First-principles data

| Compound | Symmetry | System | Method | Remark | Result |
|---|---|---|---|---|---|
| ZnBeGe$_{2}$As$_{4}$ (100) | No. 121 | 13.8 Å slab | HSE | doubtful: it includes the strain energy of another functional's geometry | E$_{surf}$ 1.02 J/m^2 |
| ScFClI | No. 160 | - | rVV10 | - | volume per atom 22.2 A^3/atom |
| Mg3HgS4 | Cmmm | - | SevenNet-l3i5 (machine-learned potential) | doubtful: the cell is unstable against strain in DFT | G$_{VRH}$ 27.23 GPa; Young's modulus E in the Hill approximation 72.71 GPa; ν (Hill average) 0.335; speed of sound (longitudinal, polycrystalline) 5.024 km s⁻¹; polycrystalline transverse sound velocity 2.501 km s⁻¹; θ$_{D}$ from the mean sound velocity 312.2 K |
| C$_{6}$H$_{10}$O$_{3}$N$_{2}$·H$_{2}$O | No. 1 | - | r²SCAN+rVV10 | - | formation energy from the elements -0.50 eV per atom |
| Ga$_{4}$MnO$_{8}$ | No. 12 | - | r²SCAN+U | - | per-atom electron population of the occupied Mn(3d) states 4.7; occupied Mn 3d band center relative to the valence band maximum -3.78 eV; per-atom electron population of the occupied Ga(4s) states 0.5; occupied Ga 4s band center relative to the valence band maximum -5.85 eV; per-atom electron population of the occupied Ga(4p) states 0.7; occupied Ga 4p band center relative to the valence band maximum -3.66 eV |
| AlSc$_{3}$ | No. 194 | - | r²SCAN | - | per-atom electron population of the occupied Sc(3d) states 1.9; E$_{F}$-referenced center of mass of the occupied Sc 3d partial DOS -1.16 eV; per-atom electron population of the occupied Al(3p) states 2.8; E$_{F}$-referenced center of mass of the occupied Al 3p partial DOS -1.89 eV |
| RhNiFe$_{2}$ | No. 65 | - | r²SCAN | - | formation energy from the elements -0.10 eV per atom |
| BaSb2S4 | P21/c | - | r²SCAN and r²SCAN+rVV10 | - | highest polar LO phonon frequency 350 cm⁻¹ |
| Ga$_{3}$InN$_{2}$As$_{2}$ | No. 115 | - | PET-OMat-S (machine-learned potential) | - | compression modulus 88 GPa |
| FeNi5 | P-6m2 | - | HSE | - | calculated energy gap 0.00 eV |
| wurtz-stannite HgCu$_{2}$SiS$_{4}$ | - | v$_{Cu}$ migration, ion charge: 1, path: the easiest | r²SCAN on a learned potential's paths | - | migration barrier E$_{m}$ 0.76 eV |
| Fe$_{21}$Mo$_{2}$C$_{6}$ | No. 225 | - | r²SCAN | - | largest site-resolved magnetic moment 2.91 μ_B; magnetic polarization J 1.74 T; abs((N_↑ − N_↓)/(N_↑ + N_↓)) at E$_{F}$ 75 %; energy gain of the FM state over the most stable alternative spin configuration 38 meV per magnetic atom |
| C$_{8}$H$_{5}$LiO$_{4}$ | No. 14 | - | HSE | - | calculated smallest direct band-gap energy E$_{g}$,dir 4.34 eV; calculated band gap including spin-orbit coupling 4.23 eV |
| AuLa$_{3}$C | No. 11 | - | r²SCAN | - | unscreened free-carrier plasma energy ħω_p 2.35 eV; minimum principal-axis bare plasma energy ħω_p,min 2.19 eV; position of the lowest plasmon resonance 11.10 eV; solar absorptance at zero transmittance 47 %; daylight transmission at 10 nm thickness 31 %; hyperbolic bandwidth 0.00 eV |
| ZrCo$_{3}$O$_{5}$ | No. 14 | - | r²SCAN+U | - | formation energy from the elements -2.06 eV per atom |
| AlIr$_{2}$Co$_{2}$Mn$_{2}$Si | No. 115 | - | r²SCAN | - | compression modulus 223 GPa |
| Ir$_{10}$TiTa | No. 47 | biaxially strained by +2% in the (001) plane | MS-B86bl | - | near-Fermi-level density of states (DOS, window half-width ≈ 0.4 eV) 0.774 states/eV per atom |
| Zn$_{7}$Cu$_{3}$ | No. 12 | - | r²SCAN | metallic, and in good metals electrons carry most of the heat | B/G 3.07; longitudinal sound velocity v$_{L}$ 4.55 km s⁻¹; transverse speed of sound 2.17 km s⁻¹; Debye sound velocity v$_{D}$ 2.44 km s⁻¹; characteristic Debye temperature Θ 309 K; amorphous limit of the lattice thermal conductivity 0.90 W m-1 K-1 |
| RbRu(NH3)6(ClO4)2Cl2 | R-3 | - | r²SCAN+rVV10 | - | formation energy from the elements -0.54 eV per atom |
| InHf$_{2}$N | No. 194 | - | r²SCAN | - | Fermi-level density of states g(E$_{F}$) in the presence of SOC 0.36 per eV per atom |
| BaY4Si5O17 | P21/m | (100) surface, ending in 2 O over Y2O7 | r²SCAN | - | calculated band gap energy at the crystal face 4.50 eV |
| Ga8SbAs7 | F-43m | O on As's site, site 24g at 0.0 0.25 0.25 | HSE | - | (+/−) CTL above the VBM 0.52 eV; (+/−) CTL below the CBM 0.40 eV |
| Sc$_{2}$SrS$_{4}$ | No. 62 | point defect Sr$_{i}$ | r²SCAN with HSE06 band edges | further charges may be stable | no. of unpaired e⁻ (charge +2) 0.00; no. of unpaired e⁻ (charge +1) 1 |
| Cu$_{2}$SiO$_{3}$ (141) | No. 44 | terminated by 2 O over Cu and, on the other side, terminated by O over Cu | r²SCAN | - | average of the principal surface stresses (mean of both faces, tension positive) 0.2 N/m |